Simulation summary

Formula; Space group; Case; Method; Remark; Result
vacancy-ordered double perovskite Cs2TeCl6; Fm-3m; electrons; HSE06+SOC; -; "Seebeck coefficient (1e+18 cm⁻³ doping, 600 K) -678 μV/K; Seebeck coefficient (1e+19 cm⁻³ doping, 600 K) -480 μV/K; Seebeck coefficient (1e+20 cm⁻³ doping, 600 K) -284 μV/K; Seebeck coefficient (1e+21 cm⁻³ doping, 600 K) -102 μV/K"
SrCuSbTe3; P21/m; holes; HSE06+SOC; -; "Seebeck coefficient (1e+18 cm⁻³ doping, 600 K) 639 μV/K; Seebeck coefficient (1e+19 cm⁻³ doping, 600 K) 442 μV/K; Seebeck coefficient (1e+20 cm⁻³ doping, 600 K) 242 μV/K; Seebeck coefficient (1e+21 cm⁻³ doping, 600 K) 44 μV/K"
K2NaN3H6; #84; valence-band holes; HSE06+SOC; The holes are so heavy that they may hop rather than move in bands, which the calculation assumes; "Seebeck coefficient (1e+18 cm⁻³ doping, 600 K) 796 μV/K; Seebeck coefficient (1e+19 cm⁻³ doping, 600 K) 598 μV/K; Seebeck coefficient (1e+20 cm⁻³ doping, 600 K) 400 μV/K; Seebeck coefficient (1e+21 cm⁻³ doping, 600 K) 205 μV/K"
SnBrCl; #62; n-type carriers; r²SCAN+SOC; -; "Seebeck coefficient (1e+18 cm⁻³ doping, 600 K) -629 μV/K; Seebeck coefficient (1e+19 cm⁻³ doping, 600 K) -431 μV/K; Seebeck coefficient (1e+20 cm⁻³ doping, 600 K) -235 μV/K; Seebeck coefficient (1e+21 cm⁻³ doping, 600 K) -67 μV/K"
SrO2H2; #62; n-type carriers; r²SCAN+SOC; -; "Seebeck coefficient (1e+18 cm⁻³ doping, 600 K) -487 μV/K; Seebeck coefficient (1e+19 cm⁻³ doping, 600 K) -291 μV/K; Seebeck coefficient (1e+20 cm⁻³ doping, 600 K) -119 μV/K"
ordered GaSe0.75S0.25; #186; n-type carriers; HSE06+SOC; -; "Seebeck coefficient (1e+18 cm⁻³ doping, 600 K) -609 μV/K; Seebeck coefficient (1e+19 cm⁻³ doping, 600 K) -411 μV/K; Seebeck coefficient (1e+20 cm⁻³ doping, 600 K) -222 μV/K; Seebeck coefficient (1e+21 cm⁻³ doping, 600 K) -80 μV/K"
RhScMgO4; #74; n-type carriers; r²SCAN+SOC; -; "Seebeck coefficient (1e+18 cm⁻³ doping, 600 K) -595 μV/K; Seebeck coefficient (1e+19 cm⁻³ doping, 600 K) -400 μV/K; Seebeck coefficient (1e+20 cm⁻³ doping, 600 K) -231 μV/K; Seebeck coefficient (1e+21 cm⁻³ doping, 600 K) -117 μV/K"
ordered MgTe0.5Se0.5; #122; valence-band holes; HSE06+SOC; -; "Seebeck coefficient (1e+18 cm⁻³ doping, 600 K) 685 μV/K; Seebeck coefficient (1e+19 cm⁻³ doping, 600 K) 487 μV/K; Seebeck coefficient (1e+20 cm⁻³ doping, 600 K) 297 μV/K; Seebeck coefficient (1e+21 cm⁻³ doping, 600 K) 132 μV/K"
Li8SiO6; #185; n-type carriers; HSE06+SOC; -; "Seebeck coefficient (1e+18 cm⁻³ doping, 600 K) -525 μV/K; Seebeck coefficient (1e+19 cm⁻³ doping, 600 K) -329 μV/K; Seebeck coefficient (1e+20 cm⁻³ doping, 600 K) -151 μV/K"
D023 Al3Hf; -; n-type carriers; r²SCAN+SOC; The undoped crystal's own electrons and holes change the coefficient by 10 μV/K or more up to 10²¹ per cm³ at 300 K, up to 10²¹ at 600 K and up to 10²¹ at 900 K, and the second set's often at heavier doping and lower temperature too. Those values, of which some even have their sign reversed, hang on the overlap, and on giving electrons and holes the same relaxation time; Seebeck coefficient (1e+20 cm⁻³ doping, 600 K) 0 μV/K
Bi2SeS2; #166; valence-band holes; HSE06+SOC; -; "Seebeck coefficient (1e+18 cm⁻³ doping, 600 K) 657 μV/K; Seebeck coefficient (1e+19 cm⁻³ doping, 600 K) 507 μV/K; Seebeck coefficient (1e+20 cm⁻³ doping, 600 K) 314 μV/K; Seebeck coefficient (1e+21 cm⁻³ doping, 600 K) 139 μV/K"
NbLa2LiO6; #14; valence-band holes; r²SCAN+SOC; -; "Seebeck coefficient (1e+18 cm⁻³ doping, 600 K) 832 μV/K; Seebeck coefficient (1e+19 cm⁻³ doping, 600 K) 634 μV/K; Seebeck coefficient (1e+20 cm⁻³ doping, 600 K) 436 μV/K; Seebeck coefficient (1e+21 cm⁻³ doping, 600 K) 236 μV/K"
sulvanite-type NbCu3Te4; -; n-type carriers; HSE06+SOC; -; "Seebeck coefficient (1e+18 cm⁻³ doping, 600 K) -691 μV/K; Seebeck coefficient (1e+19 cm⁻³ doping, 600 K) -493 μV/K; Seebeck coefficient (1e+20 cm⁻³ doping, 600 K) -297 μV/K; Seebeck coefficient (1e+21 cm⁻³ doping, 600 K) -119 μV/K"
MgAg2GeTe4; #121; n-type carriers; r²SCAN+SOC; The undoped crystal's own electrons and holes change the coefficient by 10 μV/K or more up to 10¹⁹ per cm³ at 600 K and up to 10²⁰ at 900 K, and the second set's often at heavier doping and lower temperature too. Those values hang on the gap, and on giving electrons and holes the same relaxation time. r2SCAN usually makes a gap too narrow. HSE06 gives these bands a gap of 0.60 eV; "Seebeck coefficient (1e+18 cm⁻³ doping, 600 K) -163 μV/K; Seebeck coefficient (1e+19 cm⁻³ doping, 600 K) -258 μV/K; Seebeck coefficient (1e+20 cm⁻³ doping, 600 K) -154 μV/K; Seebeck coefficient (1e+21 cm⁻³ doping, 600 K) -64 μV/K"
Y2C3N6; #12; valence-band holes; HSE06+SOC; -; "Seebeck coefficient (1e+18 cm⁻³ doping, 600 K) 704 μV/K; Seebeck coefficient (1e+19 cm⁻³ doping, 600 K) 506 μV/K; Seebeck coefficient (1e+20 cm⁻³ doping, 600 K) 310 μV/K; Seebeck coefficient (1e+21 cm⁻³ doping, 600 K) 129 μV/K"
chopinite Mg3P2O8; #14; valence-band holes; HSE06+SOC; The holes are so heavy that they may hop rather than move in bands, which the calculation assumes; "Seebeck coefficient (1e+18 cm⁻³ doping, 600 K) 832 μV/K; Seebeck coefficient (1e+19 cm⁻³ doping, 600 K) 634 μV/K; Seebeck coefficient (1e+20 cm⁻³ doping, 600 K) 435 μV/K; Seebeck coefficient (1e+21 cm⁻³ doping, 600 K) 234 μV/K"